DFT results

Crystal; Space group; Method; Result
SnTiSrBaO6; Pmmm, orthorhombic; rigid-ion Morse (force field); unit cell volume (Z = 1) 130.8 Å³
wurtzite zinc selenide; -; PBEsol; "cell volume 89.69 Å³; number of atoms in the cell 4"